Formula	Space group	System	Method	Remark	Result	measured
amorphous MgAl2O4	-	interstitial N, mean over sites	r²SCAN	the same calculation in HSE06 failed its lab check; a learned potential made the glass	charge-state transition level (+/0) referenced to the VBM 1.36 eV; charge-state transition level (0/−) referenced to the VBM 1.59 eV; charge-state transition level (−/2−) referenced to the VBM 2.34 eV; charge-state transition level (2−/3−) referenced to the VBM 2.35 eV; charge-state transition level (+/−) referenced to the VBM 1.48 eV; charge-state transition level (0/2−) referenced to the VBM 1.97 eV	-
Ca3AlSb3	Pnma	at 300 K	r²SCAN+rVV10	-	median phonon MFP for thermal transport 29 nm; median group velocity vg of the heat carriers 2.2 km/s; median τ of heat-carrying phonons 13 ps	-
ordered Sn0.75Si0.25O2	I-42m	on the lattice of Zr3SiO8	GGA-PBEsol	-	calculated min. direct gap 1.259 eV	-
Mg2ScMoO6	P1	-	r²SCAN+U	-	G 84.6 GPa; E 217 GPa; Poisson ratio (ν) 0.29; mass per unit volume 4.36 g cm⁻³; bulk modulus 169 GPa; elastic anisotropy index Aᵁ 0.07	-
Rb2Te2	P-62m	-	r²SCAN+rVV10	-	average vibrational frequency of the rubidium atoms 70 1/cm; average vibrational frequency of the tellurium atoms 74 1/cm	-
V2CrFe	Fm-3m	-	GGA-PBEsol	-	mass per unit volume 7.54 g cm⁻³; decomposition energy ΔEd (compound minus competing phases) -21 meV/atom; density of states at the Fermi level 0.37 per eV per atom	-
double perovskite La2ZnTiO6	-	H at an interstitial site (H_i)	r²SCAN with HSE06 band edges	-	charge-state transition level (+/−) referenced to the VBM 3.75 eV; charge-state transition level (+/−) under the CBM 0.93 eV	-
CaYCuTeSe2	Cmcm	La on the Ca site (La_Ca), in the growth that favours it most	r²SCAN+rVV10 with HSE06 band edges	-	defect formation energy at the valence band maximum (q = +1) -0.35 eV; defect formation energy at the valence band maximum (q = 0) 1.08 eV	-
Nb3In	Pm-3n	-	r²SCAN	-	calculated band gap Eg 0.00 eV	band gap 0 eV (a metal, no gap)
BiNiAtO6	P-31c	-	r²SCAN+U	-	magnitude of the O quadrupole coupling constant 8.47 MHz; maximum oxygen nuclear quadrupole resonance (NQR) frequency 2.38 MHz	-
GdHoTi2O7	Fd-3m	random alloy	r²SCAN	The cell didn't keep the structure that is given, since the atoms of one kind of site moved 0.10 Å together, so its values are those of a distorted form	mixing enthalpy ΔH_mix 0.5 meV/atom; ΔH_mix/[x(1 − x)] 0.011 eV per shared site; total spin moment without the Ho 4f contribution 0.00 Bohr magnetons per atom; mass per unit volume 6.79 g cm⁻³; relative excess volume V^E/V_Vegard 0.2 %	-
TiCuCoAl	F-43m	on the lattice of TiIrCoAl	PBEsol+DMFT	-	largest lasting magnetic moment of any d shell in the paramagnetic regime 0.412 μB; largest instantaneous d-shell moment m_inst 1.620 μB; effective mass enhancement 1.417	-
double perovskite Sr2CoNbO6	Fm-3m	Hf on the Nb site (Hf_Nb), 1 in 4	DD-PBE0	-	calculated width of the largest electronic gap close to EF 1.721 eV; calculated highest occupied to lowest unoccupied eigenvalue gap 0.000 eV	-
ordered CoSb0.25As0.75	Pm	-	r²SCAN	metallic, and in good metals electrons carry most of the heat	B/G 1.66; vl 5.01 km/s; transverse acoustic velocity 2.90 km/s; mean sound velocity vm 3.22 km/s; ΘD 394 K; minimum lattice thermal conductivity 1.0 W m-1 K-1	-
Y4IrPd2	R-3m	-	r²SCAN	-	bare intraband plasma frequency ħω_p 3.61 eV; lowest unscreened intraband plasma energy over electric-field directions 3.31 eV; lowest plasmon energy ħω_pl 11.21 eV; −ε′/ε″ (633 nm) 0.28; solar absorptance at zero transmittance 44 %; daylight transmittance of a 10 nm film 40 %	-
Al3B2P3N2	R3m	-	r²SCAN+SOC	-	electronic DOS in a window of about ±0.2 eV centered on the Fermi energy 0.091 states/eV per atom	-